First-principles data

At the WC level, CaInAlF6 (space group P312) shows a conventional cell volume of 151.3 Å³ and a number of atoms in the cell of 9. According to HSE06, CrTa2CN2 (space group I4/mmm) (remark: doubtful) has a volume of the unit cell of 126.3 Å³ and a number of formula units Z of 2. According to r2SCAN, ZrTa4C5 (space group C2/m, no. 12) has a volume of the unit cell (20 atoms) of 228.8 Å³ and a volume per atom of 11.44 Å³. According to r2SCAN, Na5Mg3SbN (space group P4mm) has a unit cell volume (20 atoms) of 561.0 Å³. According to r2SCAN+rVV10, lead(II) iodide (space group Cmc21, no. 36) has a cell volume (Z = 4) of 508.9 Å³. According to vdW-DF2, In4SbPBi2 (space group I-4, no. 82) has a cell volume V of 620.2 Å³ and a number of formula units Z of 2. According to PBE, GeSn3O8 (space group Pmmm, no. 47) has a unit cell volume of 143.2 Å³ and a number of formula units Z of 1. According to PET-OMat-S (machine-learned potential), WNbPt2 (space group C2/m, no. 12) has a cell volume of 128.0 Å³ and a number of formula units Z of 2. According to r2SCAN+D4, SiH2Br2 (space group Aea2, no. 41) has a volume of the conventional unit cell (Z = 4) of 496.8 Å³. At the PBE+D4 level, CuZn (space group R-3m) shows a unit cell volume (hexagonal axes, Z = 3) of 75.92 Å³ and a volume per atom of 12.65 Å³. At the MACE-MPA-0+D3(BJ) (machine-learned potential) level, C4H12Br4FeAs (space group F-43m) shows a volume of the unit cell of 1375 Å³, a number of atoms in the cell of 88 and a volume per atom of 15.63 Å³. According to HSE06, Ca2YS3 (space group P-3m1, no. 164) has a volume of the conventional unit cell (Z = 1) of 132.8 Å³.